Calculated properties

* Al₅O₃(PO₄)₃ (C2): r2SCAN total magnetic moment per atom 0.0 μ_B/atom